Calculated properties

r²SCAN+rVV10 gives C$_2$H$_5$N$_4$O$_3$PZn in P2$_1$/c, No. 14 a bulk modulus of 22 GPa.
DFT (r2SCAN) predicts that Zr$_4$PtAu in P4/mcc, No. 124 has an electronic density of states at the Fermi level N(E$_F$) of 0.94 per eV per atom.
DFT (r2SCAN) predicts that Ti$_3$In$_5$ in Pmmm, No. 47 has a normalized volume derivative of the magnetic moment, (V/M)(dM/dV) of 4.37 and a bulk modulus (K) of 84.8 GPa.
hybrid DFT (HSE06) predicts that ordered In₀.₂₅Ga₀.₂₅Al₀.₅N in R3̄m, No. 166 (ε_biax = +1% in the (0001) plane) has a calculated E$_g$ of 3.2 eV.